Calculated properties

Formula, Symmetry, Functional, Result
Ca3Hf2ZrP6, C2/m, r2SCAN meta-GGA, convex hull distance ΔE_hull 0.0 meV per atom; cohesive energy E_c 5.21 eV per atom; total DOS at the Fermi energy 0.11 per eV per atom; bare electronic specific heat coefficient γ 3.0 mJ/(mol K²); calculated density 4.96 g cm⁻³; formation energy with SOC -1.463 eV per atom
Ca2InRh2, Immm, r2SCAN meta-GGA, convex hull distance ΔE_hull 0.0 meV per atom; cohesive energy E_c 4.06 eV per atom; total DOS at the Fermi energy 0.34 per eV per atom; bare electronic specific heat coefficient γ 4.00 mJ/(mol K²); calculated density 6.07 g cm⁻³
Al3NiY10, P6_3/mmc, r2SCAN meta-GGA, convex hull distance ΔE_hull 4 meV per atom; cohesive energy E_c 4.33 eV per atom; total DOS at the Fermi energy 0.71 per eV per atom; bare electronic specific heat coefficient γ 23.5 mJ/(mol K²); calculated density 4.44 g cm⁻³
Pb2Se6Sn3, C2/m, r²SCAN+rVV10, convex hull distance ΔE_hull 68 meV per atom; cohesive energy E_c 3.45 eV per atom; total DOS at the Fermi energy 0.15 per eV per atom; bare electronic specific heat coefficient γ 3.8 mJ/(mol K²); calculated density 6.48 g cm⁻³; formation energy with SOC -0.432 eV per atom